EV93 gives Co₄Fe₃Ge₂ (P-3m1) a density of states within about 0.2 eV of the Fermi level of 0.501 states/eV per atom, a spin polarisation near the Fermi level of -18.34 % and a largest spin moment on one atom of 2.843 μB. r²SCAN predicts that Se at the Te position (SeTe) in Al₃AgAs₂Te₂ (P-4m2) (1 of 8 replaced) has a lattice constant a of 4.120 Å, a lattice constant c of 12.36 Å, a mean distance from the doped site to its 4 nearest neighbours of 2.550 Å and a change in volume per atom of -1.367 %. r²SCAN predicts that Zn₁₄AuAg (Amm2) has a plasma frequency of 7.05 eV, a rms Fermi velocity of 11.5 ×10⁵ m/s, a resistivity times mean free path of 12.3 ×10⁻¹⁶ Ω m², a lowest plasma frequency of 6.91 eV, a highest plasma frequency of 7.26 eV and a resistivity times mean free path along best axis of 11.6 ×10⁻¹⁶ Ω m². r²SCAN gives the (01-12) surface of AuScO2 (R-3m) (ending in O over AuSc) a surface energy of 0.8 J/m². r²SCAN gives CuRh₂Ti₃ (Cmmm) an elastic constant (C11) of 254 GPa, an elastic constant (C12) of 126 GPa, an elastic constant (C13) of 172 GPa, an elastic constant (C22) of 270 GPa, an elastic constant (C23) of 160 GPa and an elastic constant (C33) of 225 GPa. r2SCAN+rVV10 with HSE06 band edges predicts that R-3m Sb(0001) on R-3 Y6WO12(10-11) (remark: this method failed a lab check: a barrier's change between two metals on one substrate) has an electron barrier of 0.49 eV and a hole barrier of 3.92 eV. HSE06 with spin–orbit coupling predicts that positive charge carriers (holes) in niobium sesquioxide (R-3) has a highest power factor over relaxation time (300 K) of 4.1 ×10¹⁰ W/(m K² s), a highest power factor over relaxation time (600 K) of 9.7 ×10¹⁰ W/(m K² s) and a highest power factor over relaxation time (900 K) of 13 ×10¹⁰ W/(m K² s). r2SCAN+D3(BJ)-ATM predicts that the (001) surface of VOF (P41212) (7.6 Å film) has a surface energy of 1.7 J/m². r2SCAN+rVV10 predicts that CdLi₂GeO₄ (Pmn2₁) has an electrons' distance to the next band at their edge of 2.83 eV, a holes' least distance to the next band, among the states near their edge of 0.00 eV, a hole mass in the lightest direction of 1.20 mₑ, a hole mass in the heaviest direction of 11.39 mₑ, a distance from the holes' edge to the other spin's of 0.00 eV and a holes' distance to the next band at their edge of 0.00 eV. PBEsol on HSE06 bands predicts that electron transport in rhombohedral copper scandium oxide (remark: The mobility isn't shown to be converged with the carriers' mesh of wavevectors; The power factor isn't converged with the carriers' mesh of wavevectors) has an effective density of states at 300 K of 6.1 ×10¹⁹ per cm³, a modelled Seebeck coefficient at 1e18 per cm3 at 300 K of -510 μV/K, a modelled highest power factor at 300 K of 20 μW/(cm K²), an electronic permittivity of 5.00, a static permittivity of 13.1 and a highest phonon energy of 90 meV. r²SCAN predicts that Ag5As (Cm) has a states at the Fermi level of 0.25 per eV per atom. r²SCAN predicts that BaCu6P2 (P4/mmm) has a bulk modulus of 84 GPa. r²SCAN gives Sc5In4Al (P4/mmm) a magnetic moment of 0.0 μB per atom. Measurements on Cu2BaS2 (Pnma) find a band gap of 2.3 eV (α). HSE predicts that Cu₂BaS₂ (Pnma) has a computed least direct gap of 2.03 eV. In experiments on NaBr (Fm-3m), the zone-centre TO phonon is 134 cm⁻¹ (infrared reflectivity oscillator fit). PET-OMat, harmonic, on a structure that the potential relaxed and DFT didn't predicts that rock salt sodium bromide (Fm-3m) has a TO phonon at Γ of 121 cm⁻¹. r2SCAN+rVV10 predicts that Na3Sr3AlP4 (P63mc) has a field gradient Vzz (Na) of 1.20 ×10²¹ V/m², a field gradient's asymmetry (Na) of 0.76, a quadrupole coupling size (Na) of 3.01 MHz, a highest NQR line (Na) of 1.65 MHz, a field gradient Vzz (Sr) of -3.66 ×10²¹ V/m² and a field gradient's asymmetry (Sr) of 0.72.